First-principles data

Calculations on Hf₄Co₂Cu in R3̄m with PBEsol+DMFT yield an electronic heat capacity coefficient γ of 18.991 mJ/(mol K²).